Simulation summary

When Ag2In2Te3Se (C2) is calculated with r2SCAN, the cell volume is 520.2 Å³, the number of atoms in the cell is 16 and the volume per atom is 32.51 Å³. When Co4MgSi2 (P4_2/mnm) is calculated with r2SCAN, the cell volume is 174.0 Å³ and the number of formula units Z is 2.